1. Bi6O8Se (R-3): HSE06 net spin moment 0.00 μ_B/atom
2. Hf4Al3 (P6/mmm): r2SCAN net spin moment 0.00 μ_B/atom
3. CrSCl (Pmmn), -1% biaxial strain in the (001) plane: HSE06 net spin moment 1.00 μ_B/atom
4. RuTiAl (I4mm), +4.5% shear strain between [110] and [001]: vdW-DF2 net spin moment 0.10 μ_B/atom
5. NaLaRu4As4 (Cmmm): r2SCAN net spin moment 0.00 μ_B/atom
6. CrH2C4PO4 (Cmce): r2SCAN+rVV10 net spin moment 0.00 μ_B/atom
7. SrTi2Si2 (I4/mmm): r2SCAN net spin moment 0.00 μ_B/atom
8. CaNb3O8 (Cm): r2SCAN net spin moment 0.08 μ_B/atom
9. MnPd3 (P63/mmc): vdW-DF2 net spin moment 1.20 μ_B/atom
10. NiGeRuO5 (P-1): r2SCAN+U (remark: the magnetic order is undecided) net spin moment 0.25 μ_B/atom
11. AuBe5-type ZrNi5: rMS-RPBEl net spin moment 0.25 μ_B/atom
12. MnZr2S4 (Cm): r2SCAN net spin moment 0.44 μ_B/atom
13. Al9Si2O16(BO3) (Pmn21): r2SCAN0 net spin moment 0.00 μ_B/atom
14. Mg2Ga2S5 (P-3m1): rev-vdW-DF2 net spin moment 0.00 μ_B/atom
15. K2CeSbSe4 (P2/m): r2SCAN+rVV10 net spin moment 0.00 μ_B/atom
16. Mn2AlIn (P4/mmm): PBEsol+SOC net spin moment 1.28 μ_B/atom